DFT-LDA gives BaCaSe2 (P63/mmc) an E_f of -2.16 eV atom⁻¹.

r2SCAN+rVV10 gives RbK2PaI8 (P2/m) an E_f of -1.31 eV atom⁻¹.

r2SCAN meta-GGA gives AgAu4 (I4/m) an E_f of -0.04 eV atom⁻¹.

r2SCAN+rVV10 gives CsNa5Se3 (Cmcm) an E_f of -1.24 eV atom⁻¹.

r2SCAN meta-GGA predicts that RuRhPt4 (P4/mmm) has an E_f of -0.02 eV atom⁻¹.

r2SCAN meta-GGA gives EuHfF7 (P21) an E_f of -4.02 eV atom⁻¹.

r2SCAN meta-GGA predicts that Zn2GeSe4 (I-42m) has an E_f of -0.61 eV atom⁻¹.

r2SCAN meta-GGA predicts that SrCu2As2 (I4/mmm) has an E_f of -0.61 eV atom⁻¹.